We ran r2SCAN on Ca<sub>4</sub>Pd<sub>4</sub>As<sub>3</sub> (space group C2/c) and found that its energy above the convex hull is 10 meV per atom, its atomisation energy per atom is 4.05 eV/atom, its DOS at the Fermi level is 0.30 per eV per atom, its unenhanced Sommerfeld coefficient γ is 7.9 mJ/(mol K²) and its ρ is 6.07 g/cc.

When Bi<sub>4</sub>Mg(P<sub>2</sub>O<sub>7</sub>)<sub>4</sub> (space group P1) is calculated with r2SCAN, the energy above the convex hull is 102 meV per atom, the atomisation energy per atom is 4.94 eV/atom, the DOS at the Fermi level is 0.21 per eV per atom, the unenhanced Sommerfeld coefficient γ is 20.1 mJ/(mol K²), the ρ is 4.28 g/cc and the ΔE<sub>f</sub> with SOC is -2.023 eV/atom.

When Ca3In2Ga9 (space group Immm) is calculated with r2SCAN, the energy above the convex hull is 55 meV per atom, the atomisation energy per atom is 2.99 eV/atom, the DOS at the Fermi level is 0.34 per eV per atom, the unenhanced Sommerfeld coefficient γ is 11.1 mJ/(mol K²) and the ρ is 5.52 g/cc.

We ran r2SCAN+U, harmonic, at constant volume on VSbO<sub>5</sub> (space group C2/c) and found that its harmonic isochoric heat capacity at 298 K from r2SCAN with a Hubbard U correction is 124.6 J/(mol K).